Q: What does HSE06 hybrid DFT give for Rb2AuCl (R-3m)?
A: The conventional cell volume (hexagonal axes, Z = 3) is 490.7 Å³.